Crystal; Symmetry; Case; Method; Remark; Result
hexagonal palladium tantalum sulfide (PdTa₃S₆); P6₃/mcm; -; DFT-HSE06; -; sizes of the largest moments within atomic spheres (Pd) 0.63 μB
monoclinic chromium vanadium telluride (CrVTe₄); C2/m; -; r2SCAN+rVV10; -; states at the Fermi level 0.42 per eV per atom
trigonal intermetallic In₃Bi₂; P3̄m1; -; r2SCAN+SOC; -; calculated band gap 0.00 eV
tetragonal intermetallic HfNi₂(110) slab; I4/mmm; -; DFT-r2SCAN; on (110), N next to Hf, H to Hf and Ni; "barrier to splitting adsorbed NH3 in r2SCAN 0.80 eV; transition-state energy for splitting NH3 in r2SCAN -0.453 eV; energy of NH3's fragments side by side in r2SCAN -1.67 eV"
monoclinic intermetallic MgBi; C2/m; -; r2SCAN+rVV10; -; "states at the Fermi level per eV per atom of its element (Bi 6s) 0.016; states at the Fermi level per eV per atom of its element (Bi 6p) 0.47"
tetragonal ZnCoON; P4/nmm; -; DFT-r2SCAN; -; net magnetic moment 0.00 μB per atom
monoclinic intermetallic Y₄CoBi; P2₁/c; -; DFT-r2SCAN; -; net magnetic moment 0.31 μB per atom
BaCuScTe3; Cmcm; (130) surface; DFT-r2SCAN; -; surface ionization energy 4.12 eV
rhombohedral lead zirconium titanium oxide (Pb₂ZrTiO₆); R3m; O-site H, Wyckoff position 9b at (0.17, 0.83, 0.29), most favourable chemical potential limit for the defect; r2SCAN with HSE06 band edges; -; "formation energy with Fermi level at valence band top (charge +1) -0.18 eV; formation energy with Fermi level at valence band top (charge 0) 3.06 eV; formation energy with Fermi level at valence band top (charge -1) 6.73 eV"
cubic intermetallic ScMgRhSn; F4̄3m; -; DFT-HSE06; -; "calculated least direct gap 1.39 eV; calculated band gap with spin-orbit coupling 0.53 eV; calculated least direct gap with spin-orbit coupling 1.37 eV"
tetragonal Sc₄Zr₂Al₂ON; I4/mmm; -; PET-OMat-S (machine-learned potential); -; "shear modulus (Hill average) 66.35 GPa; Young's modulus (Hill average) 166.6 GPa; elastic constant C11 210.9 GPa; elastic constant C12 49.84 GPa; elastic constant C13 72.16 GPa; elastic constant C33 211.3 GPa"
triclinic C₁₄H₁₄N₁₂O₆Zn; P1̄; H vacancy, Wyckoff site 2i, x = 0.1, y = 0.56, z = 0.29; r2SCAN+rVV10 with HSE06 band edges; -; "zero phonon line (hole capture at charge -1) 3.03 eV; relaxation energy (hole capture at charge -1) 0.46 eV; mean phonon energy (hole capture at charge -1) 152 meV; classical barrier to nonradiative capture (hole capture at charge -1) 3.63 eV; emission peak if radiative (hole capture at charge -1) 2.58 eV; emission width at 300 K (hole capture at charge -1) 0.62 eV"